Simulation summary

## Co1 Ni2 in Pnma
r2SCAN results
density: 9.22 g/cm³
energy above competing phases: 5 meV/atom
cohesive energy: 4.68 eV/atom
states at Fermi level: 0.65 per eV per atom

## As1 Co1 O3 Sc1 Sr2 in P4/nmm
r2SCAN results
density: 5.27 g/cm³
energy above competing phases: -21 meV/atom
cohesive energy: 5.52 eV/atom
states at Fermi level: 0.13 per eV per atom

## As3 I1 S6 in P1
r2SCAN+D4 results
density: 3.16 g/cm³

## lanthanum borate in Pnma
r2SCAN results
density: 5.30 g/cm³
cohesive energy: 7.07 eV/atom
measured: LaBO3 (high-temperature monoclinic, P21/m): density 5.12 g/cm³ (X-ray density)

## Cl5 Na2 Pd1 in P-1
r2SCAN results
density: 2.78 g/cm³
energy above competing phases: 26 meV/atom
cohesive energy: 2.93 eV/atom

## Ca1 Cr3 O4 in Pm-3n
PBE results
density: 4.76 g/cm³
cohesive energy: 5.22 eV/atom

## Be2 Ca1 P2 in P-3m1
r2SCAN+rVV10 results
density: 2.51 g/cm³
cohesive energy: 4.28 eV/atom

## La3 N1 Sc1 in Pm-3m
PBEsol results
density: 6.000 g/cm³
mean distance to the nearest neighbour: 2.754 Å
lattice constant a: 5.087 Å
mean distance from the Sc site to its 12 nearest neighbours: 3.597 Å

## Cs1 Ho1 Te3 Zn1 in Cmcm
r2SCAN results
density: 5.64 g/cm³
energy above competing phases: -24 meV/atom
measured: density 5.847 g/cm³ (orthorhombic, 153 K, calculated from X-ray cell)

## CuTiN2 in P63/mmc
r2SCAN results
density: 5.03 g/cm³
energy above competing phases: 432 meV/atom
cohesive energy: 5.08 eV/atom
states at Fermi level: 0.65 per eV per atom

## Cu1 F6 Ni1 in R-3
r2SCAN results
density: 4.52 g/cm³
cohesive energy: 3.52 eV/atom
states at Fermi level: 0.33 per eV per atom

## Ag1 Cs3 Si5 in Imm2
r2SCAN results
density: 3.34 g/cm³
energy above competing phases: 105 meV/atom
cohesive energy: 3.15 eV/atom

## In1 Lu1 Pt1 in P-62m
r2SCAN results
density: 12.93 g/cm³
cohesive energy: 5.22 eV/atom
states at Fermi level: 0.67 per eV per atom

## C2 Cr1 Sm1 in Amm2
r2SCAN results
density: 6.94 g/cm³
states at Fermi level: 0.477 per eV per atom

## Co1 Li2 N1 in P6/mmm
r2SCAN results
density: 3.33 g/cm³
energy above competing phases: 18 meV/atom
cohesive energy: 3.51 eV/atom
states at Fermi level: 0.09 per eV per atom

## Au1 Na2 Sb1 in P63/mmc
r2SCAN+rVV10 results
density: 6.23 g/cm³
energy above competing phases: 40 meV/atom
cohesive energy: 2.69 eV/atom
states at Fermi level: 0.05 per eV per atom

## Ag1 Cl5 Li4 in I4/m
r2SCAN results
density: 2.89 g/cm³
cohesive energy: 3.33 eV/atom

## Na1 Nb1 Se2 in P63/mmc
PBE results
density: 5.48 g/cm³
energy above competing phases: -49 meV/atom
cohesive energy: 4.35 eV/atom

## RbLiCl2 in Cmcm
PBE results
density: 2.43 g/cm³
energy above competing phases: 3 meV/atom
cohesive energy: 3.24 eV/atom

## As2 Be2 Cs1 in I4/mmm
r2SCAN+rVV10 results
density: 4.70 g/cm³
energy above competing phases: 29 meV/atom
cohesive energy: 3.35 eV/atom
states at Fermi level: 0.18 per eV per atom

## Pb2(CO3)F2 in Cm
r2SCAN+rVV10 results
density: 6.95 g/cm³
energy above competing phases: 65 meV/atom
cohesive energy: 4.90 eV/atom

## Hf1 Os2 Sc1 in Fm-3m
r2SCAN results
density: 15.02 g/cm³
cohesive energy: 7.27 eV/atom
states at Fermi level: 0.58 per eV per atom

## Cr2 O8 Ta1 W1 in Imm2
r2SCAN results
density: 7.70 g/cm³
cohesive energy: 6.35 eV/atom

## KSm2CuSe4 in Cmcm
r2SCAN results
density: 5.59 g/cm³
energy above competing phases: -19 meV/atom